Calculated properties

According to r2SCAN, YNpCN (P4/nmm) has a formation enthalpy of -1.06 eV per atom.